With DFT-r2SCAN, we obtain for CuPdScO<sub>4</sub> (Imma, No. 74) an energy above the convex hull of 123 meV atom⁻¹, an energy of cohesion of 5.03 eV atom⁻¹ and a ρ<sub>calc</sub> of 5.76 g cm⁻³.
With DFT-r2SCAN, we obtain for Sc<sub>4</sub>O<sub>4</sub>S<sub>3</sub> (Amm2, No. 38) an energy above the convex hull of 52 meV atom⁻¹, an energy of cohesion of 6.29 eV atom⁻¹ and a ρ<sub>calc</sub> of 3.63 g cm⁻³.
With DFT-r2SCAN, we obtain for BaP<sub>3</sub>NO<sub>11</sub> (P2<sub>1</sub>/c, No. 14) an energy above the convex hull of 41 meV atom⁻¹, an energy of cohesion of 5.02 eV atom⁻¹ and a ρ<sub>calc</sub> of 2.68 g cm⁻³.
Calculations on Na<sub>3</sub>LaNd<sub>2</sub>Se<sub>6</sub> (C2/m, No. 12) with r2SCAN+rVV10 (remark: 4f levels left out) yield an energy above the convex hull of 0.0 meV atom⁻¹ and a ρ<sub>calc</sub> of 4.93 g cm⁻³.
Calculations on Ag<sub>2</sub>ZnO<sub>2</sub> (P4<sub>3</sub>2<sub>1</sub>2, No. 96) with DFT-r2SCAN yield an energy above the convex hull of 12 meV atom⁻¹, an energy of cohesion of 3.31 eV atom⁻¹ and a ρ<sub>calc</sub> of 7.36 g cm⁻³.
Calculations on NpHICl (R3m, No. 160) with r2SCAN+rVV10 yield an energy above the convex hull of 2 meV atom⁻¹, an energy of cohesion of 4.06 eV atom⁻¹, a ρ<sub>calc</sub> of 6.75 g cm⁻³ and a DFT+SOC formation energy of -1.496 eV atom⁻¹.
With r2SCAN+rVV10, we obtain for K<sub>3</sub>Tb<sub>3</sub>ThSe<sub>8</sub> (R-3m, No. 166) (remark: 4f levels left out) an energy above the convex hull of 24 meV atom⁻¹, a ρ<sub>calc</sub> of 5.23 g cm⁻³ and a DFT+SOC formation energy of -2.019 eV atom⁻¹.
Calculations on RuSe<sub>2</sub> (P2<sub>1</sub>/m, No. 11) with r2SCAN+rVV10 yield an energy above the convex hull of 139 meV atom⁻¹, an energy of cohesion of 4.44 eV atom⁻¹ and a ρ<sub>calc</sub> of 7.11 g cm⁻³. As measured, RuSe2 (Pa-3) has a cohesive energy of 4.59 eV per atom (heats of formation). As measured, RuSe2 (pyrite, Pa-3) has a density of 8.25 g/cm³.